According to TASK, BeZnSn2As4 (I-4) has a calculated E$_{gap}$ of 1.19 eV.
At the r2SCANh level, hexagonal-diamond Ge (P63/mmc) (+2.4% biaxial strain in the (0001) plane) (remark: doubtful: the run may have ended in a false, metastable or unconverged electronic or spin state) shows a calculated E$_{gap}$ of 0.00 eV.
At the DFT-r2SCAN level, orthorhombic Cm$_2$Ni$_2$Cu (Immm) shows a total magnetization of 0.00 μB per formula unit.
At the DFT-r2SCAN level, the neutral Sr vacancy ($\mathrm{V_{Sr}}$) in double perovskite O$_6$RuSr$_2$Y (Sr-rich regime) shows a ΔE$_f$ without atomic relaxation of 9.34 eV and a ΔM$_{net}$ of 0.2 Bohr magnetons.
According to r2SCAN+rVV10 with HSE06 band edges, cubic BaTe(100) with a GaSe(0001) [P6$_3$/mmc] overlayer has a VBM of the film relative to the substrate of -0.74 eV and a CBM of the film relative to the substrate of -0.99 eV.
According to DFT-r2SCAN, MgFe3AlZrO9 (P3c1) has a calculated E$_{gap}$ of 1.25 eV.
At the DFT-r2SCAN level, tetragonal Lu$_2$MoO$_6$ (I$\bar{4}$2m) shows a powder SHG coefficient of 1.50 pm/V, a maximum SHG coefficient d for parallel pump and harmonic polarizations of 2.05 pm/V and a Miller's ratio of 0.056 pm/V.
At the r2SCAN+rVV10 shifted to the HSE06 gap level, tetragonal CoTe$_4$Y$_5$ (I4/m) shows a calculated onset–gap separation (E$_{onset}$ − E$_{gap}$) of 0.10 eV, an absorption threshold for vertical transitions at α = 10 μm⁻¹ of 1.08 eV, an α at 589 nm (direct transitions only) of 26 per μm and a theoretical maximum power conversion efficiency of a 0.5 μm thick solar cell from direct absorption of 13.6 %.
According to HISS, monoclinic Ga$_4$N$_2$PSb (Pm) has a lowest ω$_{opt}$(Γ) (< 0 if imaginary) of 74.22 cm^-1.
At the DFT-r2SCAN level, hexagonal Al$_2$Pd$_3$ (P6$_3$/mmc) shows an ε$_2$^inter(0.5 eV) of 124, an ε$_2$^inter(0.75 eV) of 51, an ε$_2$^inter(1 eV) of 37, an ε$_2$^inter(1.25 eV) of 31, an ε$_2$^inter(1.5 eV) of 29 and an ε$_2$^inter(2 eV) of 21.
According to DFT-r2SCAN, cubic CoMnSb (Fm$\bar{3}$m) has a distance between the nearest manganese and cobalt atoms of 2.47 angstrom, a distance between the nearest cobalt and antimony atoms of 2.57 angstrom and a distance between the nearest manganese and antimony atoms of 2.82 angstrom.
At the DFT-PBEsol level, monoclinic BeSSe$_5$Zn$_5$ (Pm) shows a conduction-band effective mass of 0.13 m_e.